At the r2SCAN level, D019 La₃Al shows a volume of the conventional unit cell of 247.8 Å³ and a number of formula units Z of 2.